DFT results

| Formula | Symmetry | Theory | Result |
|---|---|---|---|
| trigonal InAl2N3 | #156 | MACE-MPA-0 (machine-learned potential) | unit cell volume (Z = 1) 73.39 Å³ |
| cubic Cu3Ir | #221 | GGA-PBEsol | unit cell volume 48.48 Å³; number of atoms in the cell 4 |
| 1T-HfSe2 | - | r²SCAN+rVV10 | unit cell volume 75.65 Å³; number of formula units Z 1 |
| CaGeN2 | I-42d | r²SCAN+rVV10 | unit cell volume 208.3 Å³; number of formula units Z 4; volume per atom 13.02 Å³ |
| monoclinic Nb2O4IBr | #6 | rev-vdW-DF2 | unit cell volume 147.4 Å³; number of formula units Z 1; volume per atom 18.43 Å³ |
| rhombohedral In5P3As2 | #160 | GGA-PBEsol | unit cell volume (hexagonal axes) 795.2 Å³; number of formula units Z 3; volume per atom 26.51 Å³ |
| tetragonal Cd3SnTe4 | #139 | PET-OMAD-S (machine-learned potential) | unit cell volume 888.4 Å³; number of formula units Z 4 |
| SnTe | I4/mmm | rVV10 | unit cell volume 278.0 Å³; number of formula units Z 4 |